Calculated properties

DFT-r2SCAN predicts that La4LuS4Cl (I4/m) has a unit-cell volume (20 atoms) of 485.2 Å³.

PET-MAD-S 1.6+D3(BJ) (machine-learned potential) predicts that Cs4PbGe3Sb4 (Cm) has a unit-cell volume (Z = 2) of 898.7 Å³.

PET-OMat-S (machine-learned potential) gives NbW4 (Fmmm) a unit cell volume of 330.6 Å³ and a number of formula units Z of 4.

optB86b-vdW gives ScAg2 (I4/mmm) a conventional cell volume (Z = 2) of 110.3 Å³.

DFT-r2SCAN predicts that ZrNi2In5 (I4/mmm) has a unit cell volume of 299.7 Å³ and a number of atoms in the cell of 16.

MACE-MPA-0 (machine-learned potential) gives ZrSi2O6 (C222) a volume of the unit cell (18 atoms) of 314.9 Å³.

DFT-r2SCAN gives MoBeB (I41md) a unit cell volume of 111.5 Å³, a number of formula units Z of 4 and a volume per atom of 9.290 Å³.

r²SCAN+rVV10 predicts that C8H12FeK2N12 (R-3) has a unit cell volume (hexagonal axes, Z = 3) of 1235 Å³ and a volume per atom of 11.76 Å³.

r²SCAN+U gives FeB2O4 (P-1) a cell volume of 113.5 Å³ and a number of formula units Z of 2.

DFT-r2SCAN gives Nb3Zn (P4/nmm) a unit cell volume (Z = 2) of 137.8 Å³ and a volume per atom of 17.22 Å³.

DFT (LDA) gives Zr2PS2 (C2/m) a unit cell volume (Z = 2) of 195.4 Å³.

DFT-r2SCAN predicts that KCoZrS3 (P21/m) has a volume of the conventional unit cell of 268.8 Å³, a number of atoms in the cell of 12 and a volume per atom of 22.40 Å³.

MACE-MPA-0 (machine-learned potential) gives CuZnO2 (P3m1) a cell volume V of 48.29 Å³, a number of atoms in the cell of 4 and a volume per atom of 12.07 Å³.

DFT-PBEsol gives Ti5Ga6 (Cmmm) a cell volume of 343.8 Å³ and a number of atoms in the cell of 22.

PBE0 gives orthorhombic palladium disulfide (Pbca) a unit cell volume (Z = 4) of 262.6 Å³ and a volume per atom of 21.88 Å³.

SevenNet-l3i5 (machine-learned potential) predicts that YRhPdZn (F-43m) has a cell volume V of 281.2 Å³ and a number of atoms in the cell of 16.

DFT-r2SCAN predicts that GaScIn2N4 (Cmmm) has a cell volume of 185.1 Å³ and a number of formula units Z of 2.

DFT-PBEsol gives FeGaAl (I4mm) a unit-cell volume of 76.17 Å³ and a number of atoms in the cell of 6.

SevenNet-l3i5+D3(BJ) (machine-learned potential) predicts that ordered Hf0.5Zr0.5O2 (P21/m) has a unit cell volume of 135.2 Å³ and a number of atoms in the cell of 12.

MACE-MPA-0 (machine-learned potential) predicts that SrCu2In5 (C2/m) has a unit-cell volume of 379.0 Å³ and a number of formula units Z of 2.

DFT (LDA) predicts that B20 nickel monosilicide has a conventional cell volume of 86.82 Å³, a number of formula units Z of 4 and a volume per atom of 10.85 Å³.

MACE-MPA-0 (machine-learned potential) gives BaRu2Sb2 (I4/mmm) a unit cell volume of 239.6 Å³, a number of atoms in the cell of 10 and a volume per atom of 23.96 Å³.

DFT-PBE gives AuO(IO3) (Cc) a unit-cell volume (Z = 4) of 497.5 Å³ and a volume per atom of 20.73 Å³.

DFT-r2SCAN predicts that Sc4Zr2In2ON (I4/mmm) has a unit cell volume of 355.2 Å³, a number of atoms in the cell of 20 and a volume per atom of 17.76 Å³.